{"formula": "Ir2Rh", "sg": "P-3m1", "xc": "r²SCAN+SOC", "conventional cell volume [Å³]": 42.18, "number of atoms in the cell": 3}
{"formula": "AlIn2N5Sc2", "sg": "R3m", "xc": "r2SCAN meta-GGA", "unit cell volume (hexagonal axes) [Å³]": 338.0, "number of atoms in the cell": 30}
{"formula": "MgSSeZn", "sg": "P3m1", "xc": "HSE06 hybrid DFT", "unit cell volume [Å³]": 92.08, "number of formula units Z": 1}
{"formula": "C2Ca", "sg": "P4_2/mnm", "xc": "PET-OMAD-S (machine-learned potential)", "volume of the conventional unit cell [Å³]": 101.2, "number of atoms in the cell": 6, "volume per atom [Å³]": 16.87}